First-principles data

- hexagonal LiI, neutral lithium interstitial (Li_i), 36-atom simulation cell, -1.2% equibiaxial strain parallel to (0001): r2SCAN+D3(BJ) net magnetic moment of the simulation cell (spin only) 1 μ_B, largest atomic spin magnetic moment 0.071 μ_B
- Ti3Ta2Al12Si3 (I4/mmm): PBE net magnetic moment μ 0.00 μ_B/atom